DFT results

AgCu7 (space group P-1, no. 2) by DFT-r2SCAN -> reflectance (450 nm) 57 %, reflectance (550 nm) 66 %, reflectance (633 nm) 72 %, reflectance (650 nm) 74 %
Al16Os7Zr6 (space group Fm-3m, no. 225) by DFT-r2SCAN -> reflectance (450 nm) 46 %, reflectance (550 nm) 53 %, reflectance (633 nm) 54 %, reflectance (650 nm) 54 %
MnCuSe2 (space group P-4m2, no. 115) by DFT-r2SCAN -> reflectance (450 nm) 26 %, reflectance (550 nm) 15 %, reflectance (633 nm) 6 %, reflectance (650 nm) 5 %
PtNbZr2 (space group P4/mmm, no. 123) by DFT-r2SCAN -> reflectance (450 nm) 55 %, reflectance (550 nm) 62 %, reflectance (633 nm) 63 %, reflectance (650 nm) 63 %
TiScAs2 (space group R-3m, no. 166) by DFT-r2SCAN -> reflectance (450 nm) 43 %, reflectance (550 nm) 41 %, reflectance (633 nm) 42 %, reflectance (650 nm) 42 %
Ga3PdY3 (space group C2/m, no. 12) by DFT-r2SCAN -> reflectance (450 nm) 37 %, reflectance (550 nm) 48 %, reflectance (633 nm) 51 %, reflectance (650 nm) 53 %
Au4SiBi (space group Cmcm) by DFT-r2SCAN -> reflectance (450 nm) 61 %, reflectance (550 nm) 64 %, reflectance (633 nm) 64 %, reflectance (650 nm) 65 %
Ti8CN4 (space group R-3m, no. 166) by DFT-r2SCAN -> reflectance (450 nm) 52 %, reflectance (550 nm) 52 %, reflectance (633 nm) 52 %, reflectance (650 nm) 53 %
La3PtAl3Ge2 (space group P-62m) by DFT-r2SCAN -> reflectance (450 nm) 51 %, reflectance (550 nm) 54 %, reflectance (633 nm) 52 %, reflectance (650 nm) 52 %
MgPdAu6 (space group P-6m2) by DFT-r2SCAN -> reflectance (450 nm) 54 %, reflectance (550 nm) 61 %, reflectance (633 nm) 68 %, reflectance (650 nm) 69 %
Zn3Ag5 (space group Cmmm, no. 65) by DFT-r2SCAN -> reflectance (450 nm) 70 %, reflectance (550 nm) 72 %, reflectance (633 nm) 85 %, reflectance (650 nm) 87 %
Rh2YLa2 (space group P4/mbm, no. 127) by DFT-r2SCAN -> reflectance (450 nm) 57 %, reflectance (550 nm) 57 %, reflectance (633 nm) 57 %, reflectance (650 nm) 57 %